Calculated properties

At the PET-MAD-S 1.6+D3(BJ) (machine-learned potential) level, At6 F3 La1 Lu2 (space group Cm) shows a conventional cell volume (24 atoms) of 709.8 Å³ and a volume per atom of 29.57 Å³. According to r²SCAN+rVV10, altaite (lead telluride) has a conventional cell volume of 273.6 Å³ and a number of atoms in the cell of 8. According to DFT (PBEsol), Cu6 Ta7 (space group R-3m) has a conventional cell volume (hexagonal axes) of 572.5 Å³ and a number of atoms in the cell of 39. According to DFT (PBEsol), Ir7 Ni1 (space group Fm-3m) has a conventional cell volume of 439.3 Å³ and a number of formula units Z of 4. According to SevenNet-l3i5 (machine-learned potential), MnBeGeSiAs4 (space group I-4) has a conventional cell volume (Z = 2) of 351.8 Å³ and a volume per atom of 21.98 Å³. At the DFT (PBEsol) level, rubidium hydride (space group P63/mmc) shows a conventional cell volume of 102.1 Å³ and a number of atoms in the cell of 4. According to DFT (r2SCAN), Fe1 Mn1 N3 Si1 (space group C2) has a conventional cell volume (24 atoms) of 256.6 Å³ and a volume per atom of 10.69 Å³. According to MACE-MPA-0 (machine-learned potential), HfZr3O8 (space group I4/mmm) has a conventional cell volume of 271.2 Å³ and a number of formula units Z of 2. At the WC level, wurtzite-derived Zn3MoN4 shows a conventional cell volume of 194.1 Å³ and a number of atoms in the cell of 16. At the AM05 level, stannite Cu2ZnSiTe4 shows a conventional cell volume (Z = 2) of 419.5 Å³. According to MACE-MPA-0 (machine-learned potential), cubic perovskite CaSnO3 (space group Pm-3m) has a conventional cell volume of 67.30 Å³ and a number of formula units Z of 1. According to DFT (r2SCAN), zircon-type lutetium orthovanadate (space group I41/amd) has a conventional cell volume of 308.2 Å³, a number of formula units Z of 4 and a volume per atom of 12.84 Å³. According to rev-vdW-DF2, In2 Mg2 Se5 (space group P-3m1) has a conventional cell volume of 233.6 Å³ and a number of formula units Z of 1. At the HISS level, Ag2 O7 P2 (space group C2/m) shows a conventional cell volume (Z = 2) of 279.2 Å³. According to DFT (PBE), CoAg (space group R-3m) has a conventional cell volume (hexagonal axes) of 87.54 Å³ and a number of atoms in the cell of 6. According to DFT (r2SCAN), Al2 Th3 (space group P4/mbm) has a conventional cell volume (Z = 2) of 281.3 Å³.